When trigonal Ga₂Au₂MgSr (#164) is calculated with HSE06, the unit cell volume is 130.1 Å³, the number of formula units Z is 1 and the volume per atom is 21.68 Å³.
When B2 CoGa (Pm-3m) is calculated with vdW-DF-cx, the unit cell volume is 23.51 Å³ and the number of formula units Z is 1.
We ran r2SCAN+rVV10 on triclinic C₁₁H₁₁Cl₂N₃O₃ (#2) and found that its unit cell volume (60 atoms) is 606.6 Å³.
When orthorhombic In₅NiPd₆ (#71) is calculated with r2SCAN, the unit cell volume (Z = 2) is 401.1 Å³.
When monoclinic Ga₂AlAg₃O₆ (#12) is calculated with r2SCAN, the unit cell volume (24 atoms) is 280.3 Å³ and the volume per atom is 11.68 Å³.
We ran PBEsol on rutile MoO₂ and found that its unit cell volume (Z = 2) is 67.50 Å³.
When Ba2RuN3 (Cmce) is calculated with r2SCAN, the unit cell volume (Z = 8) is 909.1 Å³.
When rhombohedral Sn₃AsO₄F₃ (#146) is calculated with r2SCAN, the unit cell volume (hexagonal axes, Z = 3) is 606.2 Å³.
When hexagonal Pb₆S₅Se (#187) is calculated with PW91, the unit cell volume (12 atoms) is 406.0 Å³.
We ran r2SCAN on monoclinic AuCo₃Hf₄ (#6) and found that its unit cell volume is 133.6 Å³ and its number of formula units Z is 1.
When monoclinic Fr₂SiSe₄ (#12) is calculated with r2SCAN+rVV10, the unit cell volume (Z = 4) is 1015 Å³.
We ran r2SCAN+D3(BJ)-ATM on tetragonal CdCaSi (#129) and found that its unit cell volume is 137.0 Å³ and its number of formula units Z is 2.
We ran PBE+U on KTl2NiF6 (C2/m) and found that its unit cell volume is 368.0 Å³, its number of formula units Z is 2 and its volume per atom is 18.40 Å³.
When orthorhombic Cd₄SrGe₂ (#65) is calculated with r2SCAN, the unit cell volume (14 atoms) is 323.0 Å³.
We ran HISS on rhombohedral Al₃Ga₄As₇ (#160) and found that its unit cell volume (hexagonal axes, Z = 3) is 946.1 Å³.
When hexagonal GaAuZr (#194) is calculated with rSCAN, the unit cell volume (Z = 2) is 109.1 Å³.